First-principles data

crystal, symmetry, system, functional, remark, result
Mo3WS8, Cm, "sheet, 1 layer", PET-OMat-S+D3(BJ) (machine-learned potential), -, cleavage energy Ecl 0.49 J m-2
NaNbN2, R-3m, -, HSE06, -, calculated band-gap energy 1.91 eV
CoCa4O5, R-3m, -, r²SCAN, the magnetic order is undecided, maximum magnetic moment on an individual atom 2.59 Bohr magnetons
layered LiCoO2, R-3m, -, PBE, -, calculated direct band gap 1.144 eV